Task: estimate the r2SCAN + SOC result for Zn4Se3S (R3m).
Answer: S (undoped, τ ∝ 1/DOS, 900 K) -1007 μV K⁻¹

Task: estimate the r2SCAN + SOC result for tetragonal ZrOS (#129).
Answer: S (undoped, τ ∝ 1/DOS, 600 K) -619 μV K⁻¹ and S (undoped, τ ∝ 1/DOS, 900 K) -491 μV K⁻¹

Q: What does r2SCAN + SOC give for Ti3GaC2 (P63/mmc) (remark: The undoped crystal's own electrons and holes change the coefficient by 10 μV/K or more up to 10²¹ per cm³ at 300 K, up to 10²¹ at 600 K and up to 10²¹ at 900 K, and the second set's often at heavier doping and lower temperature too. Those values hang on the overlap, and on giving electrons and holes the same relaxation time. r2SCAN can close a real gap. HSE06 gives these bands no gap)?
A: The S (undoped, τ ∝ 1/DOS, 300 K) is 14 μV K⁻¹, the S (undoped, τ ∝ 1/DOS, 600 K) is 17 μV K⁻¹ and the S (undoped, τ ∝ 1/DOS, 900 K) is 18 μV K⁻¹.

Task: estimate the r2SCAN + SOC result for HgCd₇Te₈ (#216) (remark: The undoped crystal's own electrons and holes change the coefficient by 10 μV/K or more up to 10¹⁸ per cm³ at 900 K, and the second set's often at heavier doping and lower temperature too. Those values hang on the gap, and on giving electrons and holes the same relaxation time. r2SCAN usually makes a gap too narrow. HSE06 gives these bands a gap of 1.00 eV).
Answer: S (undoped, τ ∝ 1/DOS, 600 K) -523 μV K⁻¹ and S (undoped, τ ∝ 1/DOS, 900 K) -344 μV K⁻¹

Task: estimate the r2SCAN + SOC result for SrBiBS4 (C2/m).
Answer: S (undoped, τ ∝ 1/DOS, 900 K) 217 μV K⁻¹

Task: estimate the r2SCAN + SOC result for Cd₄TeSe₃ (#160) (remark: The undoped crystal's own electrons and holes change the coefficient by 10 μV/K or more up to 10¹⁹ per cm³ at 600 K and up to 10¹⁹ at 900 K, and the second set's often at heavier doping and lower temperature too. Those values, of which some even have their sign reversed, hang on the gap, and on giving electrons and holes the same relaxation time. r2SCAN usually makes a gap too narrow. HSE06 gives these bands a gap of 0.63 eV).
Answer: S (undoped, τ ∝ 1/DOS, 300 K) -450 μV K⁻¹, S (undoped, τ ∝ 1/DOS, 600 K) -244 μV K⁻¹ and S (undoped, τ ∝ 1/DOS, 900 K) -180 μV K⁻¹

Q: What does HSE06 + SOC give for Cd₅ZnO₆ (#12)?
A: The S (undoped, τ ∝ 1/DOS, 600 K) is -789 μV K⁻¹ and the S (undoped, τ ∝ 1/DOS, 900 K) is -501 μV K⁻¹.

Task: estimate the r2SCAN + SOC result for CuAl₃As₂Se₂ (#115) (remark: The undoped crystal's own electrons and holes change the coefficient by 10 μV/K or more up to 10¹⁸ per cm³ at 900 K, and the second set's often at heavier doping and lower temperature too. Those values hang on the gap, and on giving electrons and holes the same relaxation time. r2SCAN usually makes a gap too narrow. HSE06 gives these bands a gap of 1.97 eV).
Answer: S (undoped, τ ∝ 1/DOS, 900 K) -744 μV K⁻¹

Task: estimate the r2SCAN + SOC result for YNbPt2Sn2 (Pmn21) (remark: The undoped crystal's own electrons and holes change the coefficient by 10 μV/K or more up to 10¹⁸ per cm³ at 600 K and up to 10¹⁹ at 900 K, and the second set's often at heavier doping and lower temperature too. Those values, of which some even have their sign reversed, hang on the gap, and on giving electrons and holes the same relaxation time. HSE06 gives these bands a gap of 0.93 eV).
Answer: S (undoped, τ ∝ 1/DOS, 300 K) -326 μV K⁻¹, S (undoped, τ ∝ 1/DOS, 600 K) -96 μV K⁻¹ and S (undoped, τ ∝ 1/DOS, 900 K) -48 μV K⁻¹

Task: estimate the r2SCAN + SOC result for Hf₂TiS₆ (#12) (remark: The undoped crystal's own electrons and holes change the coefficient by 10 μV/K or more up to 10¹⁸ per cm³ at 600 K and up to 10¹⁹ at 900 K, and the second set's often at heavier doping and lower temperature too. Those values hang on the gap, and on giving electrons and holes the same relaxation time. r2SCAN usually makes a gap too narrow. HSE06 gives these bands a gap of 1.28 eV).
Answer: S (undoped, τ ∝ 1/DOS, 600 K) 255 μV K⁻¹ and S (undoped, τ ∝ 1/DOS, 900 K) 231 μV K⁻¹

Q: What does r2SCAN + SOC give for LiSi (I41/a) (remark: The undoped crystal's own electrons and holes change the coefficient by 10 μV/K or more up to 10¹⁹ per cm³ at 300 K, up to 10²⁰ at 600 K and up to 10²⁰ at 900 K, and the second set's often at heavier doping and lower temperature too. Those values, of which some even have their sign reversed, hang on the gap, and on giving electrons and holes the same relaxation time. r2SCAN usually makes a gap too narrow. HSE06 gives these bands a gap of 0.23 eV)?
A: The S (undoped, τ ∝ 1/DOS, 300 K) is 54 μV K⁻¹, the S (undoped, τ ∝ 1/DOS, 600 K) is 22 μV K⁻¹ and the S (undoped, τ ∝ 1/DOS, 900 K) is 16 μV K⁻¹.

Q: What does HSE06 + SOC give for BaAs₂ (#7)?
A: The S (undoped, τ ∝ 1/DOS, 600 K) is -657 μV K⁻¹ and the S (undoped, τ ∝ 1/DOS, 900 K) is -432 μV K⁻¹.

Task: estimate the HSE06 + SOC result for Ag₃PSe₄ (#31).
Answer: S (undoped, τ ∝ 1/DOS, 900 K) -752 μV K⁻¹

Q: What does r2SCAN + SOC give for YPtSb (#216) (remark: The undoped crystal's own electrons and holes change the coefficient by 10 μV/K or more up to 10¹⁸ per cm³ at 600 K and up to 10¹⁹ at 900 K, and the second set's often at heavier doping and lower temperature too. Those values hang on the gap, and on giving electrons and holes the same relaxation time. HSE06 gives these bands a gap of 0.58 eV)?
A: The S (undoped, τ ∝ 1/DOS, 300 K) is -410 μV K⁻¹, the S (undoped, τ ∝ 1/DOS, 600 K) is -210 μV K⁻¹ and the S (undoped, τ ∝ 1/DOS, 900 K) is -88 μV K⁻¹.

Q: What does HSE06 + SOC give for BaAg2GeSeS3 (Cm)?
A: The S (undoped, τ ∝ 1/DOS, 900 K) is -692 μV K⁻¹.

Q: What does HSE06 + SOC give for InAlO₂ (#166)?
A: The S (undoped, τ ∝ 1/DOS, 300 K) is 509 μV K⁻¹, the S (undoped, τ ∝ 1/DOS, 600 K) is 332 μV K⁻¹ and the S (undoped, τ ∝ 1/DOS, 900 K) is 244 μV K⁻¹.